Calculated properties

crystal; symmetry; functional; result
Ca(AsF6)2; P-4m2; r2SCAN+rVV10; "mean Bader charge on calcium atoms 1.75 e; mean Bader charge on arsenic atoms 3.25 e; mean Bader charge on fluorine atoms -0.69 e"
LaNi2Al; Pmmn; r²SCAN; "mean Bader charge on lanthanum atoms 1.37 e; mean Bader charge on nickel atoms -1.38 e; mean Bader charge on aluminum atoms 1.39 e"
CaCu2F8; I422; r²SCAN; "mean Bader charge on calcium atoms 1.72 e; mean Bader charge on copper atoms 1.60 e; mean Bader charge on fluorine atoms -0.62 e"
Y3Al4; Cmcm; r²SCAN; "mean Bader charge on yttrium atoms 1.48 e; mean Bader charge on aluminum atoms -1.11 e"
CeCu4Hg; F-43m, cubic; r²SCAN; "mean Bader charge on cerium atoms 1.45 e; mean Bader charge on copper atoms -0.21 e; mean Bader charge on mercury atoms -0.59 e"
MnAu4; I4/mmm, tetragonal; r²SCAN; "mean Bader charge on manganese atoms 1.01 e; mean Bader charge on gold atoms -0.25 e"
(VO)2(SeO3)2·5H2O; C2/c; r2SCAN+U+rVV10; "mean Bader charge on vanadium atoms 2.19 e; mean Bader charge on hydrogen atoms 0.65 e; mean Bader charge on selenium atoms 2.11 e; mean Bader charge on oxygen atoms -1.16 e"
ScRuGe; Pnma, orthorhombic; r²SCAN; "mean Bader charge on scandium atoms 1.58 e; mean Bader charge on ruthenium atoms -1.07 e; mean Bader charge on germanium atoms -0.51 e"
Ba4La2Cu2O9; P-4n2, tetragonal; r2SCAN+U; "mean Bader charge on barium atoms 1.51 e; mean Bader charge on lanthanum atoms 2.06 e; mean Bader charge on copper atoms 1.03 e; mean Bader charge on oxygen atoms -1.36 e"
LaRhPdP2; P4/nmm, tetragonal; r²SCAN; "mean Bader charge on lanthanum atoms 1.63 e; mean Bader charge on rhodium atoms -0.39 e; mean Bader charge on palladium atoms -0.26 e; mean Bader charge on phosphorus atoms -0.49 e"
Pd8GaTe2; Immm; r²SCAN; "mean Bader charge on palladium atoms -0.16 e; mean Bader charge on gallium atoms 0.71 e; mean Bader charge on tellurium atoms 0.30 e"
C18H10Cl2; P-1, triclinic; r2SCAN+rVV10; "mean Bader charge on carbon atoms 0.00 e; mean Bader charge on hydrogen atoms 0.06 e; mean Bader charge on chlorine atoms -0.25 e"
La3Mg7Pt4; C2/m, monoclinic; r²SCAN; "mean Bader charge on lanthanum atoms 1.39 e; mean Bader charge on magnesium atoms 1.26 e; mean Bader charge on platinum atoms -3.24 e"
YFe2SiP; I4mm, tetragonal; r²SCAN; "mean Bader charge on yttrium atoms 1.70 e; mean Bader charge on iron atoms 0.02 e; mean Bader charge on silicon atoms -0.41 e; mean Bader charge on phosphorus atoms -1.33 e"
La4PdZn; P4/mcc, tetragonal; r²SCAN; "mean Bader charge on lanthanum atoms 0.69 e; mean Bader charge on palladium atoms -1.49 e; mean Bader charge on zinc atoms -1.26 e"
YSb5O12; R-3m, rhombohedral; r²SCAN; "mean Bader charge on yttrium atoms 2.34 e; mean Bader charge on antimony atoms 2.68 e; mean Bader charge on oxygen atoms -1.31 e"